First-principles data

r2SCAN+rVV10 run on K2LaAcS4 in P2/m finished: mean electron mass = 0.70 m_e
r2SCAN meta-GGA run on Ac2AlInTe4 in Pm finished: mean electron mass = 0.38 m_e
r2SCAN+U run on Rb2BaU2O7 in I4/mmm finished: mean electron mass = 4.30 m_e
DFT (PBEsol) run on Ag3NbSe3Te in R3m finished: mean electron mass = 1.12 m_e
r2SCAN meta-GGA run on Pb2SrHf2O7 in I4/mmm finished: mean electron mass = 0.63 m_e
r2SCAN meta-GGA run on MgAlGaSe4 in P222, 1/1 superlattice finished: mean electron mass = 0.23 m_e
r2SCAN+rVV10 run on Fr2VSe2S in C2/m finished: mean electron mass = 5.90 m_e
r2SCAN+rVV10 run on Rb2Ac2ZrS6 in C2/m finished: mean electron mass = 0.90 m_e
r2SCAN+rVV10 run on PHSF2 in P2_1/c finished: mean electron mass = 1.00 m_e
r2SCAN+rVV10 run on Pb3SI3Br in P2_1/m finished: mean electron mass = 0.49 m_e
r2SCAN meta-GGA run on BaTiS3 in Cc finished: mean electron mass = 0.86 m_e
r2SCAN+U run on VPO4·2H2O in P2_1/c finished: mean electron mass = 8.30 m_e
r2SCAN meta-GGA run on RbAsIF3 in P-1 finished: mean electron mass = 1.80 m_e
DFT (PBEsol) run on Cs2SnCl4I2 in I4/mmm finished: mean electron mass = 0.38 m_e
r2SCAN+U run on FeV5O12 in P1 finished: mean electron mass = 5.30 m_e
r2SCAN meta-GGA run on CuScSnSe3 in P2_1/m finished: mean electron mass = 0.59 m_e
r2SCAN meta-GGA run on SrTiGeO5 in P2_1/c finished: mean electron mass = 1.60 m_e
HSE06+D3 run on CO2-III in Cmce, at 2 GPa finished: mean electron mass = 0.71 m_e
SCAN run on LiSrHfNbO6 in F-43m finished: mean electron mass = 0.52 m_e
r2SCAN+rVV10 run on K3Ho3PaS8 in R-3m finished: mean electron mass = 0.85 m_e
r2SCAN+rVV10 run on RbCd3Cl7 in C2/m finished: mean electron mass = 0.40 m_e
r2SCAN+rVV10 run on Fr4TlBr5 in I4 finished: mean electron mass = 0.83 m_e
r2SCAN meta-GGA run on α-triphosphorus pentanitride in C2/c finished: mean electron mass = 0.96 m_e
r2SCAN+rVV10 run on C8H20Cl3NPd in C2/m finished: mean electron mass = 20.00 m_e